DFT results

ScAlN2 (Pna21) | r2SCAN | cell volume (16 atoms): 194.1 Å³ | volume per atom: 12.13 Å³
La2Y2O4TeSe (Amm2) | r2SCAN | cell volume: 400.7 Å³ | number of atoms in the cell: 20